PtIrSr₆Ba₂ (space group Fm3̄m) by DFT-r2SCAN => energy above the convex hull 71 meV atom⁻¹, cohesive energy per atom 3.03 eV/atom, density of states at the Fermi energy 0.84 per eV per atom, band-structure Sommerfeld coefficient γ_band 19.8 mJ/(mol K²), density 4.44 g/cc, E_form (SOC) -0.239 eV/atom
Rh₃LuB₂ (space group P6/mmm) by DFT-r2SCAN => energy above the convex hull 2 meV atom⁻¹, cohesive energy per atom 6.27 eV/atom, density of states at the Fermi energy 0.35 per eV per atom, band-structure Sommerfeld coefficient γ_band 4.92 mJ/(mol K²), density 10.88 g/cc
Pd₃Mn (space group I4/mmm) by DFT-r2SCAN => energy above the convex hull 15 meV atom⁻¹, cohesive energy per atom 4.23 eV/atom, density of states at the Fermi energy 0.65 per eV per atom, band-structure Sommerfeld coefficient γ_band 6.08 mJ/(mol K²), density 10.41 g/cc
Rh2IrO6 (space group Pnnm) by DFT-r2SCAN => energy above the convex hull 98 meV atom⁻¹, cohesive energy per atom 4.78 eV/atom, density of states at the Fermi energy 0.50 per eV per atom, band-structure Sommerfeld coefficient γ_band 10.53 mJ/(mol K²), density 8.43 g/cc, E_form (SOC) -0.896 eV/atom